Calculated properties

r²SCAN run on C2MgO6Pb (R-3) finished: net spin moment = 0.00 μB/atom
PBEsol run on CsI2Na (P4/mmm) (remark: doubtful: the cell and its end members may not have kept one structure) finished: mixing enthalpy with respect to Fm-3m NaI and Fm-3m CsI = 109.7 meV atom⁻¹
r²SCAN run on Rb3InSn4 (Cmcm) finished: ΔE_f = -0.27 eV/atom
PBEsol run on LiNiSb (R-3m), wavelength: 633, thickness: 10 finished: smallest principal plasma frequency ħω_p = 4.16 eV, reflectance at 633 nm = 57 %, Q_LSP (−ε′/ε″) at 633 nm = 0.60, L* colour parameter = 78, CIELAB red–green component = -2, b* = 12